ordered Zn0.25Hg0.75Te (R3m, no. 160)
functional: MACE-MPA-0 (machine-learned potential)
unit cell volume (hexagonal axes): 844.2 Å³
number of atoms in the cell: 24

SrCaCo4C4 (I422, no. 97)
functional: MACE-MPA-0 (machine-learned potential)
unit cell volume: 308.4 Å³
number of formula units Z: 2

Cd2Au2O7 (Fd-3m)
functional: hybrid DFT (HSE06)
unit cell volume (88 atoms): 1060 Å³

LiRhS2 (R-3m, no. 166)
functional: PET-MAD-S 1.6 (machine-learned potential)
unit cell volume (hexagonal axes): 190.4 Å³
number of atoms in the cell: 12
volume per atom: 15.87 Å³

HgPb2Cl4 (C2/m, no. 12)
functional: HISS
unit cell volume: 534.1 Å³
number of formula units Z: 2
volume per atom: 38.15 Å³

Ga2PSCl (P3m1)
functional: r2SCAN+D4
unit cell volume (Z = 1): 110.9 Å³
volume per atom: 22.18 Å³

NaHoTi2O6 (P2_1/m, no. 11)
functional: DFT (r2SCAN)
unit cell volume (Z = 2): 217.6 Å³

MoRu2Be20 (Fd-3m)
functional: DFT (r2SCAN)
unit cell volume (Z = 8): 1763 Å³